According to r²SCAN, CoNi6Sb in P4/mmm (+0.5% biaxial strain in the (110) plane) has a lattice strain Δd/d0 of the (110) planes of -0.397 %.